DFT results

DFT-r2SCAN gives TeSeO4 (Cc) an electronic permittivity of 4.34, a refractive index of 2.08, a birefringence of 0.436, a reflectance below the gap of 0.123, an electronic polarisability of 11.9 Å³ per formula unit and a highest polar longitudinal frequency of 843 cm-1.